First-principles data

SnSi7 (I-42m)
functional: DFT-PBEsol
unit cell volume (16 atoms): 344.2 Å³

orthorhombic Ag2FBr (#38)
functional: AM05
remark: doubtful: the cell's symmetry or starting geometry may have kept it from a lower structure
unit cell volume (Z = 2): 157.1 Å³
volume per atom: 19.64 Å³

G-phase Mn6Ni16Si7
functional: r2SCAN+rVV10
unit cell volume: 1331 Å³
number of atoms in the cell: 116

rhombohedral PbCdSeTe (#160)
functional: rVV10
unit cell volume (hexagonal axes): 438.6 Å³
number of atoms in the cell: 12
volume per atom: 36.55 Å³

cubic La4Pd3PtBi4 (#215)
functional: hybrid DFT (HSE06)
unit cell volume: 329.5 Å³
number of formula units Z: 1

triclinic CdReCO6 (#2)
functional: DFT (r2SCAN)
unit cell volume: 319.0 Å³
number of formula units Z: 2

triclinic Cr2O3(AsO4) (#1)
functional: r2SCAN+U
unit cell volume: 141.6 Å³
number of formula units Z: 1

rhombohedral Tl2WO3(TeO3) (#160)
functional: r2SCAN+rVV10
unit cell volume (hexagonal axes, Z = 3): 469.8 Å³

hexagonal Rb2AgAuTe2 (#187)
functional: hybrid DFT (HSE06)
unit cell volume: 207.4 Å³
number of formula units Z: 1
volume per atom: 34.56 Å³

tetragonal Ca2CuInO3S (#129)
functional: DFT-PBEsol
unit cell volume: 238.1 Å³
number of formula units Z: 2

hexagonal strontium dicarbide (#187)
functional: DFT-PBEsol
unit cell volume: 221.5 Å³
number of atoms in the cell: 12

orthorhombic Cd2MgTe3 (#44)
functional: PET-OMAD-S (machine-learned potential)
unit cell volume: 407.2 Å³
number of atoms in the cell: 12

tetragonal Ce4SbTe3 (#139)
functional: r2SCAN+rVV10
unit cell volume (Z = 2): 529.4 Å³
volume per atom: 33.09 Å³

hexagonal Zr2N2Po (#194)
functional: hybrid DFT (HSE06)
unit cell volume: 171.7 Å³
number of formula units Z: 2

trigonal Ga3Sb4BN8 (#156)
functional: DFT-PBEsol
unit cell volume: 230.2 Å³
number of formula units Z: 1

hexagonal EuPd2Al3 (#191)
functional: DFT (r2SCAN)
unit cell volume (Z = 3): 329.0 Å³

trigonal Al3P2As (#156)
functional: DFT-PBE
unit cell volume: 130.3 Å³
number of formula units Z: 1
volume per atom: 21.72 Å³

monoclinic Y3IrC4 (#12)
functional: DFT (r2SCAN)
unit cell volume: 247.0 Å³
number of atoms in the cell: 16

LiBaAl3N4 (I4/m)
functional: DFT (r2SCAN)
unit cell volume: 869.8 Å³
number of atoms in the cell: 72

orthorhombic CuAuCdO (#57)
functional: DFT (r2SCAN)
unit cell volume (64 atoms): 890.9 Å³

cubic Ca8Cu (#225)
functional: DFT-PBEsol
unit cell volume: 1357 Å³
number of formula units Z: 4

TaCo3 (Pmmn)
functional: HISS
unit cell volume: 106.0 Å³
number of formula units Z: 2
volume per atom: 13.25 Å³

monoclinic FeTeS (#14)
functional: DFT-PBE
unit cell volume: 207.6 Å³
number of formula units Z: 4

L12-ordered CoPt3
functional: PET-OMat-S (machine-learned potential)
unit cell volume: 58.52 Å³
number of formula units Z: 1